Simulation summary

[hybrid DFT (HSE06)] scheelite NbLaO4, Zr substitutional on La (remark: further charges may be stable): transition level above valence band (+1/0) = 4.73 eV, transition level below conduction band (+1/0) = 1.05 eV
[hybrid DFT (HSE06)] sinoite (Si2N2O), complex of a H interstitial and a H interstitial: transition level above valence band (+2/0) = 1.76 eV, transition level below conduction band (+2/0) = 4.84 eV
[r2SCAN+rVV10 with HSE06 band edges] Sr3TeS2 (No. 71), N substitutional on Te: transition level above valence band (+1/0) = 0.23 eV, transition level below conduction band (+1/0) = 2.41 eV, transition level above valence band (0/-1) = 1.14 eV, transition level below conduction band (0/-1) = 1.51 eV
[r2SCAN with HSE06 band edges] UBa2Na2O2S4 (No. 2), Na vacancy (remark: further charges may be stable): transition level above valence band (0/-1) = 0.64 eV, transition level below conduction band (0/-1) = 1.92 eV